DFT results

[GFN1-xTB (tight binding)] NbV4C4 [I4/m]: volume of the conventional unit cell = 167.8 Å³, number of atoms in the cell = 18, volume per atom = 9.321 Å³
[r2SCAN+rVV10] HfFeNS2 [I4/mmm]: volume of the unit cell (20 atoms) = 311.0 Å³
[r²SCAN] Fe2Sr7Se10 [C2/m]: unit cell volume (Z = 2) = 1107 Å³
[SG4] AgCuSi4Sb6 [Cm]: volume of the unit cell = 644.9 Å³, number of atoms in the cell = 24
[PBEsol] PtAu2Zn3 [P4/mmm]: unit cell volume = 89.22 Å³, number of atoms in the cell = 6, volume per atom = 14.87 Å³
[r²SCAN] Ni6CrSb [P4/mmm]: unit cell volume (8 atoms) = 94.16 Å³, volume per atom = 11.77 Å³
[r2SCAN+rVV10] TcCs2I6 [Fm-3m]: unit cell volume (36 atoms) = 1478 Å³, volume per atom = 41.05 Å³
[r²SCAN] Sn2TlSbS4 [Cm]: unit cell volume (16 atoms) = 435.0 Å³
[r²SCAN] D03 triiron aluminide: unit-cell volume (Z = 4) = 193.6 Å³
[rev-vdW-DF2] ε-gallium telluride: volume of the unit cell (8 atoms) = 245.3 Å³, volume per atom = 30.66 Å³
[r²SCAN] Zr5RuSb3 [P63/mcm]: unit cell volume = 383.8 Å³, number of formula units Z = 2, volume per atom = 21.32 Å³
[rev-vdW-DF2] InS [R-3m]: unit-cell volume (hexagonal axes, 12 atoms) = 321.0 Å³, volume per atom = 26.75 Å³
[optB86b-vdW] LiTaN2 [I41/amd]: cell volume = 160.3 Å³, number of atoms in the cell = 16
[GFN1-xTB (tight binding)] Al5InAs3P3 [P3m1]: volume of the unit cell = 268.2 Å³, number of formula units Z = 1
[PBEsol] GaRu3 [I4/mmm]: unit-cell volume = 108.0 Å³, number of formula units Z = 2
[LDA] luberoite (Pt5Se4): volume of the conventional unit cell = 324.0 Å³, number of formula units Z = 2
[rev-vdW-DF2] L12 Au3Pt: unit cell volume = 67.79 Å³, number of atoms in the cell = 4
[MACE-MPA-0 (machine-learned potential)] Al3Ni3RuTi [Amm2]: unit-cell volume = 205.7 Å³, number of atoms in the cell = 16
[r2SCAN+U+rVV10] TiAl2Br8 [Pnnm]: unit cell volume = 673.2 Å³, number of formula units Z = 2
[Stillinger-Weber (force field)] cadmium sulfide (CdS) [R3m]: cell volume V (hexagonal axes, Z = 15) = 745.0 Å³
[r2SCAN+rVV10] SnCdAg2Te4 [I-4]: conventional cell volume (16 atoms) = 534.4 Å³
[PET-OMAD-S (machine-learned potential)] Ag2ZnAsSeS3 [P1]: unit cell volume (Z = 1) = 178.2 Å³
[MACE-MPA-0 (machine-learned potential)] Ir2CoMoZr2Si3 [Amm2]: unit cell volume (18 atoms) = 269.1 Å³, volume per atom = 14.95 Å³
[r²SCAN] Ag2Mg2Li [Cmcm]: unit cell volume = 356.4 Å³, number of atoms in the cell = 20
[WC] Te3Se5 [Pm-3m]: cell volume V = 201.2 Å³, number of formula units Z = 1, volume per atom = 25.15 Å³
[AM05] CdCaF4 [P4/mmm]: cell volume V (6 atoms) = 79.33 Å³, volume per atom = 13.22 Å³
[r²SCAN] Ga3In4AgSr2 [P-4m2]: unit-cell volume = 248.6 Å³, number of atoms in the cell = 10, volume per atom = 24.86 Å³
[r²SCAN] PtB [P63/mmc]: conventional cell volume (Z = 2) = 44.00 Å³
[PBEsol] copper(I) nitrate (CuNO3) [R-3c]: cell volume V (hexagonal axes) = 293.0 Å³, number of formula units Z = 6, volume per atom = 9.766 Å³
[PBE] Zn2SeTe [P3m1]: unit cell volume = 106.2 Å³, number of formula units Z = 1
[r²SCAN] MnCo4 [I4/mmm]: cell volume V = 114.7 Å³, number of formula units Z = 2
[HSE06] RbNaTlBi [R3m]: cell volume V (hexagonal axes, 12 atoms) = 479.2 Å³, volume per atom = 39.94 Å³